Calculated properties

When ZnCa$_{2}$O$_{3}$ (space group Pnma) is calculated with r2SCAN+D3(BJ)-ATM, the cell volume V is 297.3 Å³, the number of atoms in the cell is 24 and the volume per atom is 12.39 Å³.